Computed values

[PBEsol] GaSbO4 (C2/m): cell volume = 300.7 Å³, number of atoms in the cell = 24
[PBE] wurtzite InN: cell volume = 64.37 Å³, number of formula units Z = 2, volume per atom = 16.09 Å³
[HSEsol] Ba4Ga4SnSe12 (P-421c): cell volume (Z = 2) = 1194 Å³
[r²SCAN+U] columbite-type NiV2O6: cell volume = 354.2 Å³, number of atoms in the cell = 36, volume per atom = 9.840 Å³
[r²SCAN+rVV10] PtInF6 (C2/m): cell volume = 221.0 Å³, number of formula units Z = 2
[PBE+D3(BJ)] Ga3B3As2Sb4 (Cm): cell volume (24 atoms) = 515.7 Å³, volume per atom = 21.49 Å³
[r²SCAN+U] TlPbY15Ni15O56 (R-3m): cell volume (hexagonal axes) = 2883 Å³, number of formula units Z = 3
[r²SCAN+D3(BJ)] BiSeI (P21/m): cell volume (6 atoms) = 216.4 Å³
[r2SCAN] Zr2Ag2Al (I4/mmm): cell volume = 191.6 Å³, number of formula units Z = 2, volume per atom = 19.16 Å³
[PET-OMAD-S (machine-learned potential)] Au2ZnGa3 (Pn-3m): cell volume = 220.3 Å³, number of atoms in the cell = 12
[r2SCAN] FrNiO2 (Cmce): cell volume = 631.0 Å³, number of formula units Z = 8, volume per atom = 19.72 Å³
[r2SCAN] Sr2Ag7In (P-4m2): cell volume (10 atoms) = 236.8 Å³